Calculations on Mg₄OSb₂ [I4/mmm] with r2SCAN yield a C11 of 122 GPa, a C12 of 27.3 GPa, a C13 of 50.7 GPa, a C33 of 119 GPa, a C44 of 33.4 GPa and a C66 of 47.5 GPa.

With r²SCAN+rVV10, we obtain for Ba₃Bi₄ [Cmcm] a compression modulus of 34 GPa.

Calculations on MgMoO [P2₁/m] (no spin) with r2SCAN yield an atomic volume of 11.6 Å³/atom.

With r2SCAN, we obtain for RhSnF6 [P-1] an electron mass 6° off the c-axis of 1.7 m_0, an effective mass of electrons at an angle of 8° to the crystallographic a axis of 2.9 m_0 and an electron effective mass m* along a direction tilted 9° from the reciprocal axis b* of 5.3 m_0.

Calculations on AgCl₆CuNp [P3̄1c] with r²SCAN+U+rVV10 yield a calculated Eg^dir of 0.93 eV and a calculated E_gap with SO coupling of 0.89 eV.

With r²SCAN+rVV10 with HSE06 band edges, we obtain for a Cu-on-Mg antisite defect in Cu₂MgSiTe₄ [I4̄2m] (in the growth that favours it most) a formation energy at the VBM for charge state 0 of 0.52 eV and a formation energy at the VBM for charge state -1 of 0.59 eV.

With r²SCAN with HSE06 band edges, we obtain for a substitutional Zn impurity at the Cu site in enargite-type Cu₃PSe₄ (site 2a at 0 0.15 0, in the growth that favours it most) a formation energy at the VBM for charge state +1 of 0.35 eV.

Calculations on O₅SiSr₃ [P4/ncc] with r2SCAN yield a ratio of bulk modulus to shear modulus of 1.24, a longitudinal sound velocity of 5.28 km/s, a speed of sound (transverse waves) of 3.29 km/s, a Debye velocity of 3.63 km/s, a T_Debye of 443 K and a κ_min of 1.1 W/(m K).

With r²SCAN+rVV10, we obtain for Ba2GeSe4 [P21/m] a Ba 5p orbital occupancy per atom of 6.0, a normalized first moment of the occupied Ba 5p projected density of states about the VBM of -12.57 eV, a Ge 4s orbital occupancy per atom of 1.2, a normalized first moment of the occupied Ge 4s projected density of states about the VBM of -9.56 eV, a Ge 4p orbital occupancy per atom of 2.4 and a Se 4p orbital occupancy per atom of 4.9.

With DD-RSH-CAM, we obtain for an O-site vacancy in Nd₂O₅S₂Ti₂ [I4/mmm] (site 8g at 0 0.5 0.1) (remark: further charges may be stable; 4f levels left out) a (+/2+) double donor level above the valence band of 1.77 eV, a (+/2+) double donor level below the conduction band of 0.98 eV, a (0/+) donor level above the valence band of 2.32 eV and a (0/+) donor level below the conduction band of 0.43 eV.

Calculations on Zr4O5N2 [Fmm2] with r2SCAN yield an atomic volume of 12.1 Å³/atom.

Calculations on CoPd [R-3m] with r2SCAN yield a (ρλ)_max (worst transport axis) of 7.22 ×10⁻¹⁶ Ω m² and a degree of spin polarization of the current of 23 %.

With HSE06, we obtain for AsBiFeO₅ [P1̄] a largest magnitude of the magnetisation integrated over one Fe-centred atomic sphere of 3.44 μB.

With HSE06, we obtain for chalcopyrite CuGaS₂ (-0.75% biaxial strain in the (001) plane) a strain along the (001) plane normal of 0.853 %.

Calculations on NiSn₂Y [Cmcm] with r2SCAN yield a Bader volume averaged over Y sites of 17.5 Å³, a Bader volume averaged over Ni sites of 16.9 Å³ and a Bader volume averaged over Sn sites of 26.5 Å³.

With r²SCAN+rVV10, we obtain for Hg2CdSe3 [Cc] a density of 7.21 g/cm³, a formation energy with respect to competing phases of 20 meV per atom, an energy of cohesion of 2.21 eV per atom and a DOS(EF) of 0.00 per eV per atom.

With B1WC, we obtain for NdSeF [Cmme] (on the lattice of NdTeF) a calculated Eg of 1.72 eV.

Calculations on KLi₂Sb [Fm3̄m] with AM05 yield a frequency of the lowest Γ-point optical mode (negative values denote imaginary frequencies) of 121.0 cm-1.

Calculations on the (101) ordered CuBSe₀.₅S₁.₅ surface [C2] with r2SCAN yield a surface energy of 0.42 J/m².

With r2SCAN, we obtain for chalcopyrite Sb₂SnZn (-2% uniaxial strain along [110]) (remark: without LO-TO splitting) a maximum zone-center phonon frequency (no LO-TO splitting) of 204 cm-1.

Calculations on CaF₅Fe [C2/c] with r²SCAN+U shifted to the HSE06 gap yield a refractive index along the c axis at 589 nm of 1.47, a refractive index for 589 nm light polarised parallel to the b-axis of 1.48 and a RI (589 nm, ⊥ bc plane) of 1.51.

With r²SCAN+SOC, we obtain for a neutral Zn vacancy (14-fold site) in BaLa2Zn3 [P4/mmm] (24-atom cell, from the pure elements) (remark: doubtful: it includes the strain energy of another functional's geometry) a formation energy of 1.19 eV.

With r2SCAN, we obtain for CeLi₂S₄Sn [P2/m] a Ce 5d orbital occupancy per atom of 1.9, a Ce 4f orbital occupancy per atom of 1.1, a barycentre of the filled part of the Ce 4f band referenced to the Fermi energy of -0.64 eV, a Sn 5s orbital occupancy per atom of 1.6, a barycentre of the filled part of the Sn 5s band referenced to the Fermi energy of -5.88 eV and a Sn 5p orbital occupancy per atom of 1.7.

With r2SCAN, we obtain for NbCrMnGa [F-43m] a net magnetization of 0.75 μB per atom.